Simulation summary

vdW-DF3-opt2 predicts that L12 LuPt₃ has a ΔHf of -1.05 eV/atom.
r2SCAN predicts that LiVOsGe (F-43m) has a ΔHf of -0.37 eV/atom.
LDA predicts that As₄Se₃ (tetraarsenic triselenide) (R-3m) (remark: doubtful: it relaxed to a cell whose proportions differ from the given one's by over 8%) has a ΔHf of -0.09 eV/atom.
PBEsol predicts that Sr₂CdNBi (P4/mmm) has a ΔHf of -0.61 eV/atom.
r2SCAN gives Pd₂AgZn₂ (P4/mbm) a ΔHf of -0.39 eV/atom.
r²SCAN+U predicts that Na₃TiV₃O₈ (C2/m) has a ΔHf of -2.54 eV/atom.
PBEsol gives In₃GaN₂SbAs (Cm) a ΔHf of 0.04 eV/atom.
r2SCAN gives LiPt₂CdGa₂ (P-3m1) a ΔHf of -0.63 eV/atom.
rev-vdW-DF2 gives Be4B (P4/nmm) a ΔHf of -0.03 eV/atom. In the lab, it shows a formation enthalpy of -18.8 kcal/mol (298 K).
HSE06 gives CsY2Br7 (Cmmm) a ΔHf of -2.12 eV/atom.
r2SCAN gives CoRuP₂ (P2₁/m) a ΔHf of -0.56 eV/atom.
r²SCAN+rVV10 predicts that Rb₂SiCl₅F (I4mm) has a ΔHf of -2.11 eV/atom.
r2SCAN gives BaSiGe (P2/c) (2 + 2 superlattice) a ΔHf of -0.50 eV/atom.
rVV10 gives LaTiNi₂Ge₂ (P-3m1) (remark: doubtful: it includes the strain energy of another functional's geometry) a ΔHf of -0.69 eV/atom.
PBEsol predicts that Mn₅Al₃ (I4/mcm) has a ΔHf of 0.04 eV/atom.
r2SCAN gives LaCu₂O₄ (C2/c) a ΔHf of -1.85 eV/atom.
SevenNet-0 (machine-learned potential) gives Ba₂SrY₃Ag₃In₃ (Imm2) a ΔHf of -0.28 eV/atom.
r2SCAN predicts that HfZrCO (R3m) has a ΔHf of -1.94 eV/atom.
r2SCAN gives MnZr₂N₃ (Immm) a ΔHf of -1.45 eV/atom.
HSE06 predicts that Sc₃GaO (P6₃/mmc) has a ΔHf of -1.53 eV/atom.
PBEsol gives Cs₂CaI₄ (I4/mmm) a ΔHf of -1.77 eV/atom.
r²SCAN+U predicts that MgCoAlO₄ (Imma) has a ΔHf of -2.56 eV/atom.
PET-OMat-S (machine-learned potential) predicts that MgCN₂ (magnesium cyanamide) (Pnma) has a ΔHf of -0.68 eV/atom. When MgCN2 (R-3m) is measured, the formation enthalpy is -60.3 kcal/mol (298 K).
r2SCAN predicts that HfZr2N (R-3m) has a ΔHf of -0.96 eV/atom.
r²SCAN+SOC gives BaMgAg₂Au₃ (C2) a ΔHf of -0.44 eV/atom.
PBEsol predicts that Cd₂HgZnSe₄ (P-4m2) has a ΔHf of -0.48 eV/atom.
r2SCAN gives Mg₃GeO₅ (Cmcm) a ΔHf of -2.52 eV/atom.
r2SCAN predicts that hexagonal lithium cadmium borate has a ΔHf of -2.15 eV/atom.
r2SCAN gives RhIrP₆ (C2/m) a ΔHf of -0.71 eV/atom.
r²SCAN+U predicts that Cr₃Rh₂O₁₂ (R-3) has a ΔHf of -1.43 eV/atom.
r2SCAN gives CaCdSn (P-62m) a ΔHf of -0.58 eV/atom.
r2SCAN gives NaCuRe2O8 (C2/m) a ΔHf of -1.63 eV/atom.